DFT results

With PBE0, we obtain for InScN2 (P-4m2) a calculated smallest direct gap of 3.654 eV.